NiPtO2 in R-3m | r2SCAN+U | reflectance at 450 nm: 27 % | reflectance at 550 nm: 43 % | reflectance at 633 nm: 50 % | reflectance at 650 nm: 51 %
Zr₆AlSn in P-6m2, No. 187 | r2SCAN meta-GGA | atomic volume: 21.7 Å³ per atom
LaY₃V₄O₁₆ in C222, No. 21, at 600 K | r2SCAN meta-GGA | force from third-order IFCs as % of that from second-order IFCs at classical thermal displacements: 19 | percentage contribution of four-phonon processes to the scattering of heat-carrying phonons: 14 | tunnelling contribution as a percentage of thermal conductivity: 25
Ag₃Au₄Al₂ in C2/m, No. 12 | r2SCAN meta-GGA | calculated band gap in the presence of spin-orbit coupling: 0.00 eV